First-principles data

Sr₂Zn₆Sn₃ (space group P6̄2m) / r²SCAN / volume 23.0 Å³ per atom
ScAgSn (space group P-6m2), on the lattice of ScAgGa / AM05 / density of states within about 0.2 eV of the Fermi level 0.529 states/eV per atom / mean Fermi velocity 4.908 10⁵ m/s
CsHfCl14 (space group P1) / r²SCAN+rVV10 / Curie temperature 0.91 K / mean field temperature 2.3 K / Curie Weiss temperature 2.3 K / magnon bandwidth 2.4 meV
PmPuO₄ (space group R3̄m) / r²SCAN shifted to the HSE06 gap / refractive index at 589 nm (across c) 2.45 / refractive index at 589 nm (along c) 2.48
Ti6N (space group P-31m), +1.5% biaxial strain in the (0001) plane, other dimensions held / r²SCAN / lowest optical phonon at the zone centre (negative if imaginary) 170.6 cm⁻¹
Sr₅Ge₄ (space group C2/m) / r²SCAN / mean Bader basin volume (Sr) 22.5 Å³ / mean Bader basin volume (Ge) 40.3 Å³
Y₆As₅P (space group C2/m) / r²SCAN / states at the Fermi level 0.076 per eV per atom
Tl₃WBr₂Cl₆ (space group P1̄) / HSE / theoretical least direct gap 0.88 eV